Simulation summary

Cs1 Li1 Mn3 O6 (No. 5) / PBEsol+U (remark: another spin order may be lower) / magnetic moment: 3.00 μB per formula unit
KLiNb2O6 (R3) / r2SCAN meta-GGA / total magnetic moment: 0.00 μB per formula unit
Si5 V1 W3 (No. 44) / DFT (PBE) (remark: another spin order may be lower) / magnetic moment: 1.01 μB per formula unit
Cs2 Mn2 O7 Pb2 (No. 164) / r2SCAN meta-GGA (remark: another spin order may be lower) / net moment: 5.99 μB/formula unit
Co3 Ni1 Si4 Ta2 (No. 115) / PBEsol+SOC (remark: another spin order may be lower) / total spin moment: 0.6 μB/formula unit
Nb3 O8 V1 (No. 47) / r2SCAN meta-GGA (remark: another spin order may be lower) / total spin moment: 3.24 μB per formula unit
Ag1 Ce1 Ge1 (No. 186) / PBEsol+SOC (remark: other calculations of this phase find no net moment) / net magnetic moment: 0.95 μB/formula unit
Ag40 Au15 Hg1 (No. 1) / r2SCAN meta-GGA / net magnetic moment: 0.00 μB/formula unit
F5 Fe1 K1 Pt1 (No. 74) / PBE+U / net magnetic moment: 0.00 μB per formula unit
Be1 Mn6 Nb4 Zn1 (No. 164) / r2SCAN meta-GGA / total magnetic moment: 0.00 μB per formula unit
Ba1 Ga3 Ni5 (No. 123) / r2SCAN meta-GGA / total magnetic moment: 0.00 μB/formula unit
Al2 Se2 Te1 (No. 9) / r2SCAN+rVV10 / total magnetic moment: 0.00 μB/formula unit
Co1 Cr2 Rh4 V1 (No. 139) / DFT (PBEsol) (remark: doubtful; another spin order may be lower) / total spin moment: 1.32 μB/formula unit
Co1 Rh1 Si1 Ti1 (No. 216) / r2SCAN+rVV10 / net magnetic moment: 2.0 μB/formula unit
Ba1 Mn2 P2 (No. 139) / AM05 / net magnetisation per formula unit: 2.61 μB
Br10 Ce3 Cs1 (No. 225) / r2SCAN+U (remark: the magnetic order is undecided) / magnetic moment: 1.00 μB/formula unit